Calculated properties

NaLiTe [No. 129] by r²SCAN -> unit cell volume (Z = 2) 149.9 Å³
Al2Mo4W [No. 160] by PET-OMat-S (machine-learned potential) -> unit cell volume (hexagonal axes, Z = 3) 328.9 Å³
HoThAl4 [No. 191] by r²SCAN -> cell volume V (6 atoms) 129.8 Å³, volume per atom 21.63 Å³
TiNiTl [P-62m] by SevenNet-0 (machine-learned potential) (remark: doubtful: it relaxed to a cell whose proportions differ from the given one's by over 8%) -> unit-cell volume 150.7 Å³, number of formula units Z 3